First-principles data

formula, symmetry, system, method, remark, result, experimental value
Cs2ZnF4 (cesium zinc fluoride), I4/mmm, -, HSE06 hybrid DFT, -, theoretical smallest direct gap 7.86 eV; theoretical E_g (with SOC) 6.94 eV, -
tungsten sulfoselenide, P-3m1, v_Se, DD-RSH-CAM, -, (0/−1) defect level above the top of the valence band 1.15 eV; (0/−1) defect level below the bottom of the conduction band 0.25 eV, -
Ca2NbN3 (calcium niobium nitride), C2/c, mobile electrons, HSE06 + SOC, -, peak relaxation-time-normalized power factor at 300 K 6.8 ×10¹⁰ W/(m K² s); peak relaxation-time-normalized power factor at 600 K 18 ×10¹⁰ W/(m K² s); peak relaxation-time-normalized power factor at 900 K 33 ×10¹⁰ W/(m K² s), -
C9H8MnO6, P21, -, r²SCAN+rVV10, -, single-crystal elastic constant C46 2.0 GPa, -
C7H9AuCl2N, C2/m, -, r²SCAN+rVV10, -, EFG tensor eigenvalue V_zz for N -2.45 ×10²¹ V/m²; N quadrupolar coupling constant C_Q (absolute value) 1.21 MHz; max. NQR freq. (N) 1.13 MHz, -
M-Nb2O5, I4/mmm, -1% uniaxial strain along [110], HSE06 hybrid DFT, -, cell length a 20.30 Å; cell length c 3.797 Å; calculated density 4.513 g cm⁻³; mean nearest-neighbour distance 1.845 Å; shortest O nearest-neighbour distance 1.754 Å; distance from O to its farthest first-shell neighbor 2.013 Å, "unstrained Nb2O5 (M, I4/mmm): a = 20.44 Å (single crystal, single-crystal X-ray diffraction), density = 4.4 g/cm³ (X-ray density)"
HfTi2Ga intermetallic, P4/mmm, -, r2SCAN meta-GGA, -, closest Hf–Ti contact distance 2.91 Å; closest Ti–Ga contact distance 2.91 Å, -
K3PaSn2S6 (potassium protactinium tin sulfide), C2/m, Sb_Sn, DD-RSH-CAM, -, (+1/0) defect level above the top of the valence band 0.89 eV; (+1/0) defect level below the bottom of the conduction band 1.76 eV, -
S4 Si1 Zn2, I-4, -, HSE06 hybrid DFT, -, average volume per atom 20.3 Å^3/atom, -
amorphous Zr0.52Al0.24Si0.19Hf0.05O1.02N0.57, -, -, r²SCAN+rVV10, a learned potential made the glass, harmonic specific heat at 100 K 0.170 J/g·K; harmonic specific heat at 150 K 0.275 J/g·K; harmonic specific heat at 200 K 0.362 J/g·K; harmonic specific heat at 250 K 0.431 J/g·K; harmonic specific heat at 300 K 0.483 J/g·K; harmonic specific heat at 400 K 0.554 J/g·K, -
Bi1 Cl2 O2 Pr1, P4mm, -, r²SCAN shifted to the HSE06 gap, -, "index of refraction at 589 nm for light polarized perpendicular to the c-axis 2.26; n (E ∥ c, λ = 589 nm) 2.18", -
C14H14N2O5, P-1, -, r²SCAN+rVV10, -, convex hull distance ΔE_hull 197 meV per atom; cohesive energy (E_coh) 5.03 eV atom⁻¹; calculated density 1.54 g cm⁻³, -
Rb5Sb2Br2, Cmce, -, r²SCAN+rVV10, -, EFG tensor eigenvalue V_zz for Sb -29.3 ×10²¹ V/m²; η of the EFG at Sb 0.92; Sb quadrupolar coupling constant C_Q (absolute value) 384 MHz; max. NQR freq. (Sb) 103 MHz; EFG tensor eigenvalue V_zz for Br 0.57 ×10²¹ V/m²; η of the EFG at Br 0.47, -
Cu3Cr3Te8, R-3m, -, r2SCAN meta-GGA, -, maximum integrated spin magnetization within an atomic sphere 3.06 μB, -
dimanganese arsenide, F-43m, -, DFT (PBEsol), doubtful, theoretical E_g 0.00 eV, -
As2 He1 O3, Fd-3m, -, r²SCAN+rVV10, -, average net Bader charge per He atom -0.02 e; average net Bader charge per As atom 1.86 e; average net Bader charge per O atom -1.23 e, -